HSE06 predicts that Nb3Fe3Ni3InGa2 [Imm2] has a cell volume (Z = 2) of 334.4 Å³.

revPBE gives elpasolite Rb2KGaF6 [Fm-3m] a cell volume of 761.7 Å³ and a number of formula units Z of 4.

MACE-MPA-0+D3(BJ) (machine-learned potential) gives HgGaTeI [P3m1] a cell volume of 130.1 Å³ and a number of formula units Z of 1.

HSE06 gives ordered CuIn0.5Al0.5SeS [C2] a cell volume (16 atoms) of 346.6 Å³ and a volume per atom of 21.66 Å³.

PET-OMAD-S+D3(BJ) (machine-learned potential) gives Sb2STe2 [R3m] a cell volume (hexagonal axes) of 404.5 Å³ and a number of atoms in the cell of 15.

HSE06 predicts that alpha-PdSn2 has a cell volume (48 atoms) of 1041 Å³.

r2SCAN predicts that Sc2AlN3 [Immm] has a cell volume (12 atoms) of 125.7 Å³.

r²SCAN+U gives Sr7CaCo4Fe4O24 [R3m] a cell volume (hexagonal axes) of 1346 Å³, a number of formula units Z of 3 and a volume per atom of 11.22 Å³.

PBE+D3(BJ) predicts that MoSeTe [P63mc] has a cell volume of 130.8 Å³, a number of formula units Z of 2 and a volume per atom of 21.79 Å³.

r2SCAN predicts that Li2MoNF5 [P-1] has a cell volume of 234.7 Å³ and a number of atoms in the cell of 18.

revTPSS gives BaHgS2 [Pmc21] a cell volume of 450.4 Å³ and a number of atoms in the cell of 16.

MACE-MPA-0 (machine-learned potential) predicts that PdB [I41/amd] has a cell volume of 168.2 Å³ and a number of formula units Z of 8.

optB86b-vdW gives ErPt2 [Fd-3m] a cell volume (Z = 8) of 439.4 Å³.

r2SCAN predicts that Sc4CoGa [C2/c] has a cell volume (24 atoms) of 490.6 Å³.

PBE+D3(BJ) predicts that monoclinic indium monoselenide [C2/m] has a cell volume (Z = 4) of 206.5 Å³.

PBE+D3(BJ) gives Ca3AsSb [Pm-3m] a cell volume (Z = 1) of 158.5 Å³ and a volume per atom of 31.71 Å³.

HSE06 gives Tl2TeI6 [P21/c] a cell volume of 788.6 Å³, a number of formula units Z of 2 and a volume per atom of 43.81 Å³.

PBE gives CsCl-type CoGa a cell volume of 23.93 Å³, a number of atoms in the cell of 2 and a volume per atom of 11.96 Å³.

r2SCAN gives HgSnZn2Te4 [C2/m] a cell volume of 426.6 Å³, a number of atoms in the cell of 16 and a volume per atom of 26.66 Å³.

r²SCAN+rVV10 gives Pb2CrI6 [P-1] a cell volume of 354.6 Å³ and a number of atoms in the cell of 9.

PBEsol predicts that Ta3Mo2Rh [P4/mmm] has a cell volume (Z = 1) of 97.01 Å³.

PET-OMat-S (machine-learned potential) gives AuInTe2 [R3m] a cell volume (hexagonal axes) of 418.6 Å³, a number of atoms in the cell of 12 and a volume per atom of 34.88 Å³.

PBEsol gives Hf6Os5Hg [P4/mmm] a cell volume of 208.6 Å³, a number of formula units Z of 1 and a volume per atom of 17.38 Å³.

PET-OMat-S+D3(BJ) (machine-learned potential) gives ordered MgGeSb1.5As0.5 [C2] a cell volume (16 atoms) of 469.0 Å³.